Calculated properties

Calculations on Ba2Mg6AgAl (space group R-3m) with DFT (r2SCAN) yield a wavelength (dip in reflectance) of 720 nm and a reflectance (dip in reflectance) of 61 %.

With r²SCAN+U, we obtain for Cs2UI2Cl4 (space group I4/mmm) a site moments (U) of 1.86 μB.